Within PET-OMAD-S (machine-learned potential), cubic ZrAuIn intermetallic in P-43m, no. 215 is found to have a unit cell volume (12 atoms) of 275.8 Å³. Within r²SCAN, CaFeO3 in Pnma is found to have a unit cell volume of 210.8 Å³ and a number of atoms in the cell of 20. Within GGA-PBEsol, Hf2Zr2SnO10 in R-3m is found to have a unit cell volume (hexagonal axes, Z = 3) of 486.2 Å³ and a volume per atom of 10.80 Å³. cubic MgNiCr4O8 (magnesium nickel chromium oxide) in F-43m, no. 216 was studied in GGA-PBEsol (remark: doubtful), where its unit cell volume (Z = 4) equals 566.4 Å³ and its volume per atom equals 10.11 Å³. Within r2SCAN+rVV10, cubic Au2HfAl intermetallic in Fm-3m, no. 225 is found to have a volume of the unit cell (Z = 4) of 281.0 Å³ and a volume per atom of 17.56 Å³. monoclinic Pt16BiSb (platinum bismuth antimonide) in C2/m, no. 12 was studied in PET-OMat-S (machine-learned potential), where its unit cell volume equals 589.8 Å³ and its number of formula units Z equals 2. hexagonal RhAl (rhodium aluminide) in P63/mmc, no. 194 was studied in r²SCAN, where its cell volume equals 55.46 Å³ and its number of atoms in the cell equals 4. tetragonal Sr2InSn intermetallic in P4/mmm, no. 123 was studied in r²SCAN, where its cell volume (4 atoms) equals 132.8 Å³. Within HSE, monoclinic Gd4Ga2O9 (gadolinium gallium oxide) in P21/c, no. 14 is found to have a conventional cell volume of 872.4 Å³ and a number of atoms in the cell of 60. Within GGA-PBE, rhombohedral ordered SnS0.5Se0.5 in R-3m, no. 166 is found to have a unit cell volume (hexagonal axes) of 319.7 Å³ and a number of atoms in the cell of 12. Within PET-OMat-S (machine-learned potential), UPS in P4/nmm is found to have a volume of the unit cell of 111.5 Å³ and a number of atoms in the cell of 6. trigonal PtRuF6 (platinum ruthenium fluoride) in P312, no. 149 was studied in GGA-PBEsol, where its conventional cell volume (Z = 1) equals 95.76 Å³ and its volume per atom equals 11.97 Å³. Within GGA-PBEsol, tetragonal Ba2PdIn7 intermetallic in P-4m2, no. 115 is found to have a unit-cell volume of 276.8 Å³ and a number of atoms in the cell of 10. YTiSn in P4/nmm was studied in r²SCAN, where its volume of the unit cell (6 atoms) equals 145.1 Å³ and its volume per atom equals 24.19 Å³. monoclinic Rh3MnAs4 (rhodium manganese arsenide) in Pm, no. 6 was studied in MS-PBEl (remark: doubtful), where its unit cell volume equals 121.6 Å³, its number of formula units Z equals 1 and its volume per atom equals 15.19 Å³. Within DFT-LDA, GeO2 in I41/amd is found to have a cell volume V of 123.6 Å³ and a number of atoms in the cell of 12. hexagonal ZrSSe in P63mc, no. 186 was studied in rVV10, where its unit-cell volume equals 149.2 Å³ and its number of atoms in the cell equals 6. orthorhombic Ga3AlPBi2As in Pmm2, no. 25 was studied in PET-MAD-S 1.6 (machine-learned potential), where its cell volume V (8 atoms) equals 211.7 Å³. tetragonal BeNaAsO4 in I-4, no. 82 was studied in r²SCAN, where its unit cell volume equals 168.6 Å³, its number of atoms in the cell equals 14 and its volume per atom equals 12.04 Å³. Within r²SCAN, La3PtSi3 in Imm2 is found to have a cell volume V (Z = 2) of 343.1 Å³ and a volume per atom of 24.51 Å³. 1T-titanium disulfide was studied in rev-vdW-DF2, where its conventional cell volume (Z = 1) equals 55.75 Å³. orthorhombic BeCN2 in Pmmn, no. 59 was studied in r2SCAN+rVV10, where its unit cell volume (Z = 2) equals 71.44 Å³. Within r²SCAN, tetragonal ScMnRhSi2 (scandium manganese rhodium silicide) in I-4m2, no. 119 is found to have a cell volume (10 atoms) of 153.9 Å³. Cs2ThI6 in Fm-3m was studied in GGA-PBE, where its cell volume V (Z = 4) equals 1888 Å³ and its volume per atom equals 52.45 Å³.